DFT results

TiMn2Pt8 (C2/m); r2SCAN; resistivity times mean free path along worst axis 27.1 ×10⁻¹⁶ Ω m²
Ti2Mo6Al (C2/m); r2SCAN; resistivity times mean free path along worst axis 19.4 ×10⁻¹⁶ Ω m²
Nb$_2$Pd$_4$Pt (C2/m); r2SCAN; resistivity times mean free path along worst axis 20.5 ×10⁻¹⁶ Ω m²
Sr$_5$LaTe$_6$ (C2/m); r2SCAN+rVV10; resistivity times mean free path along worst axis 54.4 ×10⁻¹⁶ Ω m²
Sr$_2$AuZn$_4$Ge$_3$ (P$\bar{4}$m2); r2SCAN; resistivity times mean free path along worst axis 48.7 ×10⁻¹⁶ Ω m²
MgHf$_2$In (P4/mmm); r2SCAN; resistivity times mean free path along worst axis 16.2 ×10⁻¹⁶ Ω m²
Pd$_5$AgTe (P4/mmm); r2SCAN; resistivity times mean free path along worst axis 17.1 ×10⁻¹⁶ Ω m²
CaNi2Ga (R-3m); r2SCAN; resistivity times mean free path along worst axis 34.4 ×10⁻¹⁶ Ω m²
HfAu$_5$ (Cmmm); r2SCAN; resistivity times mean free path along worst axis 18.3 ×10⁻¹⁶ Ω m²
In$_3$Te$_2$Se$_2$ (C2/m); r2SCAN+rVV10; resistivity times mean free path along worst axis 60.0 ×10⁻¹⁶ Ω m²
TaCoP (Pnma); r2SCAN; resistivity times mean free path along worst axis 25.0 ×10⁻¹⁶ Ω m²; spin polarisation of current 43 %
La$_2$Au$_4$Ga$_3$Ge (P$\bar{4}$m2); r2SCAN; resistivity times mean free path along worst axis 24.2 ×10⁻¹⁶ Ω m²